compound; space group; functional; result
CuAu-type NiPt; -; PET-OMat-S (machine-learned potential); cell volume (2 atoms) 26.63 Å³
Nb4Mo3Ni2; P-3m1; PBEsol; cell volume (9 atoms) 138.1 Å³
Ag2I3; R-3c; PBEsol; "cell volume (hexagonal axes) 911.2 Å³; number of formula units Z 6"
CuNbO3; R-3; SevenNet-0 (machine-learned potential); "cell volume (hexagonal axes) 377.0 Å³; number of formula units Z 6"